1. AuCuIn (P-6m2): PBEsol conventional cell volume 202.2 Å³, number of atoms in the cell 12, volume per atom 16.85 Å³
2. Cd4Te3Se (P-43m): r2SCAN+rVV10 volume of the conventional unit cell 263.8 Å³, number of atoms in the cell 8
3. Nb2CSi (Imm2): r2SCAN conventional cell volume 105.5 Å³, number of formula units Z 2, volume per atom 13.19 Å³
4. SrCuF4 (I4/mcm): HSE06 unit cell volume 345.1 Å³, number of formula units Z 4, volume per atom 14.38 Å³
5. CoCuSi2 (Pmn21): MACE-MPA-0 (machine-learned potential) unit cell volume (Z = 2) 99.64 Å³
6. Cr2B (I4/mcm): r2SCAN unit cell volume (12 atoms) 110.8 Å³
7. Mg4SiGeO8 (P3m1): PET-OMat-S+D3(BJ) (machine-learned potential) unit cell volume 150.8 Å³, number of formula units Z 1
8. C22H26N4O4 (P-1): r2SCAN+rVV10 conventional cell volume (56 atoms) 487.2 Å³
9. RbYSe2 (R-3m): r2SCAN+rVV10 unit cell volume (hexagonal axes) 361.9 Å³, number of formula units Z 3, volume per atom 30.16 Å³
10. Si2GeSn (R3m): PET-MAD-S 1.6 (machine-learned potential) unit cell volume (hexagonal axes) 292.6 Å³, number of formula units Z 3
11. MnPdGe (P-62m): r2SCAN cell volume V (9 atoms) 138.5 Å³
12. ErOsB4 (Pbam): r2SCAN unit cell volume 241.0 Å³, number of atoms in the cell 24, volume per atom 10.04 Å³